Crystal; Theory; Remark; Result; measured
Ti2Pd3/BP(110); r2SCAN with HSE06 band edges; this method failed its lab check; "barrier height ΦBn 1.25 eV; barrier height ΦBp 0.70 eV"; -
ML α-In2Se3 (octahedral In down)/W(111); r2SCAN+rVV10 with HSE06 band edges; "the sheet didn't stay whole; this method failed a lab check: a barrier's change between two contacts, against spectra"; "barrier height ΦBn -0.233 eV; barrier height ΦBp 1.771 eV"; -
CoSi/Si(001), with segregated B; r2SCAN with HSE06 band edges; this method failed its lab check; "barrier height ΦBn 0.88 eV; barrier height ΦBp 0.24 eV"; -
Pt(111) deposited on Y2SiO5(−111) (X2 oxyorthosilicate structure); r2SCAN+rVV10 with HSE06 band edges; -; barrier height ΦBn 3.90 eV; -
CsCl-type ThTe(110)/cubic C(111) stack; r2SCAN+rVV10 with HSE06 band edges; this method failed a lab check: a barrier's change between two metals on one substrate; "barrier height ΦBn 3.79 eV; barrier height ΦBp 1.52 eV"; -
Pd(111) on YAlO3(001) (orthorhombic perovskite structure); r2SCAN+rVV10 with HSE06 band edges; -; barrier height ΦBn 4.07 eV; -
Pd2Si/F-terminated diamond(111); r2SCAN with HSE06 band edges; this method failed its lab check; "barrier height ΦBn 0.87 eV; barrier height ΦBp 4.43 eV"; -
ML ZrS2/NiAl(110); r2SCAN+rVV10 with HSE06 band edges; this method failed a lab check: a barrier's change between two contacts, against spectra; "barrier height ΦBn 0.366 eV; barrier height ΦBp 1.62 eV"; -
Al/CdTe(001); r2SCAN with HSE06 band edges; "this method failed a lab check: a barrier's change between two contacts on one III–V crystal; this method failed a lab check: a barrier's change between two nitrides or other such compounds on Si or Ge"; "barrier height ΦBn 0.109 eV; barrier height ΦBp 1.13 eV"; Al on CdTe: Schottky barrier for electrons 0.76 eV (300 K, vacuum cleaved, photoresponse), Schottky barrier for holes 0.68 eV (interface Fermi level relative to valence band maximum)
ML PtTe2/Nb(110); r2SCAN+rVV10 with HSE06 band edges; "the sheet didn't stay whole; this method failed a lab check: a barrier's change between two contacts, against spectra"; "barrier height ΦBn 1.035 eV; barrier height ΦBp -0.384 eV"; -
CsCl-type NdCd(100)/tetragonal Ba2CaWO6(110) stack; r2SCAN+rVV10 with HSE06 band edges; "this method failed a lab check: a barrier's change between two metals on one substrate; 4f levels left out"; "barrier height ΦBn 0.243 eV; barrier height ΦBp 4.00 eV"; -
Ir(001) deposited on KBr(110) (rock salt structure); r2SCAN+rVV10 with HSE06 band edges; -; barrier height ΦBn 2.19 eV; -
YC2/AlGaSb2(001); r2SCAN with HSE06 band edges; this method failed its lab check; "barrier height ΦBn 0.42 eV; barrier height ΦBp 0.42 eV"; -
Cd(0001) on BeAl2O4(100) (olivine structure); r2SCAN+rVV10 with HSE06 band edges; -; barrier height ΦBn 4.35 eV; -
tetragonal CuAl2(211)/hexagonal InGaO3(0001) stack; r2SCAN+rVV10 with HSE06 band edges; this method failed a lab check: a barrier's change between two metals on one substrate; "barrier height ΦBn -0.336 eV; barrier height ΦBp 3.63 eV"; -
NbB2 on GaN(000-1); r2SCAN with HSE06 band edges; this method failed its lab check; "barrier height ΦBn 1.00 eV; barrier height ΦBp 2.15 eV"; -
P63/mmc Ru(0001) on I-42d ZnSnAs2(110); r2SCAN+rVV10 with HSE06 band edges; this method failed a lab check: a barrier's change between two metals on one substrate; "barrier height ΦBn 0.02 eV; barrier height ΦBp 0.62 eV"; -
antiperovskite Ti3AlN(110)/monoclinic ZnWO4(110) stack; r2SCAN+rVV10 with HSE06 band edges; this method failed a lab check: a barrier's change between two metals on one substrate; "barrier height ΦBn 0.469 eV; barrier height ΦBp 3.88 eV"; -
a-Ti0.7Y0.3O1.85 on AlGaAs2; r2SCAN with hybrid band edges; "a learned potential made the glass; this method failed its lab check"; "ΔEc (barrier for electrons) 0.202 eV; ΔEv (barrier for holes) 2.969 eV"; -
tetragonal CuAl2(110)/tetragonal CaHI(001) stack; r2SCAN+rVV10 with HSE06 band edges; this method failed a lab check: a barrier's change between two metals on one substrate; "barrier height ΦBn 1.02 eV; barrier height ΦBp 2.90 eV"; -
fcc Al(110)/orthorhombic ZrGeTe4(010) stack; r2SCAN+rVV10 with HSE06 band edges; this method failed a lab check: a barrier's change between two metals on one substrate; "barrier height ΦBn 0.562 eV; barrier height ΦBp 0.0762 eV"; -
Ti3Cu4/diamond(001); r2SCAN with HSE06 band edges; this method failed its lab check; "barrier height ΦBn 3.93 eV; barrier height ΦBp 1.36 eV"; -
Hf3Rh5/4H-SiC(0001); r2SCAN with HSE06 band edges; this method failed its lab check; "barrier height ΦBn 1.49 eV; barrier height ΦBp 1.64 eV"; -
ZrZn/6H-SiC(000-1); r2SCAN with HSE06 band edges; this method failed its lab check; "barrier height ΦBn 1.11 eV; barrier height ΦBp 1.80 eV"; -
ZrPt3/4H-SiC(0001); r2SCAN with HSE06 band edges; this method failed its lab check; "barrier height ΦBn 1.93 eV; barrier height ΦBp 1.21 eV"; -
Zr2Ni/AlN(0001); r2SCAN with HSE06 band edges; this method failed its lab check; "barrier height ΦBn 2.67 eV; barrier height ΦBp 2.94 eV"; -
CsCl-type TbZn(110)/cubic SrF2(111) stack; r2SCAN+rVV10 with HSE06 band edges; "this method failed a lab check: a barrier's change between two metals on one substrate; 4f levels left out"; "barrier height ΦBn 2.34 eV; barrier height ΦBp 6.73 eV"; -
Ir(111) deposited on Nb2O5(100) (B-type pentoxide structure); r2SCAN+rVV10 with HSE06 band edges; -; barrier height ΦBn 0.76 eV; -
fcc Pb(111)/trigonal MgI2(0001) stack; r2SCAN+rVV10 with HSE06 band edges; this method failed a lab check: a barrier's change between two metals on one substrate; "barrier height ΦBn 0.988 eV; barrier height ΦBp 3.15 eV"; -
orthorhombic Mo2C(101)/tetragonal RbN3(100) stack; r2SCAN+rVV10 with HSE06 band edges; this method failed a lab check: a barrier's change between two metals on one substrate; "barrier height ΦBn 1.85 eV; barrier height ΦBp 3.71 eV"; -
Y3Si5/Ga2AsP(001); r2SCAN with HSE06 band edges; "this method failed a lab check: a barrier's change between two contacts on one III–V crystal; this method failed a lab check: a barrier's change between two nitrides or other such compounds on Si or Ge"; "barrier height ΦBn 0.70 eV; barrier height ΦBp 1.11 eV"; -
cubic Nb3Pt(100)/orthorhombic ZnSiN2(010) stack; r2SCAN+rVV10 with HSE06 band edges; this method failed a lab check: a barrier's change between two metals on one substrate; "barrier height ΦBn 1.95 eV; barrier height ΦBp 2.93 eV"; -